Simulation summary

When Mg4Au2Ga in R-3m, No. 166 is calculated with r²SCAN, the reflectance (λ = 450 nm) is 81 %, the reflectance (λ = 550 nm) is 82 %, the reflectance (λ = 633 nm) is 80 % and the reflectance (λ = 650 nm) is 79 %.
We ran r²SCAN+rVV10 on Ge12As23Sb25Se40 glass (remark: a learned potential made the glass; its conductivities tend to be high) and found that its Cahill-Pohl lower limit to the thermal conductivity at 300 K is 0.29 W/m-K, its high-temperature minimum thermal conductivity (Cahill model) is 0.29 W/m-K, its longitudinal wave velocity is 2.40 km/s and its transverse sound velocity vt is 1.30 km/s.
When MgHf12In3 in P4/mmm is calculated with r²SCAN, the E_form is -0.1 eV atom⁻¹.
When a vacant magnesium site (Va_Mg) in Mg2HfO4 in C2/m, No. 12 (defect formation energy minimized over growth conditions) is calculated with r²SCAN with HSE06 band edges, the formation energy ΔEf with the Fermi level at the center of the bandgap is 1.40 eV.